Simulation summary

## B2HfO6Pb (space group R-3)
r²SCAN results
cell volume V (hexagonal axes, 30 atoms): 369.0 Å³

## AlCl6K2Li (space group Fm-3m)
rSCAN results
volume of the conventional unit cell: 919.5 Å³
number of formula units Z: 4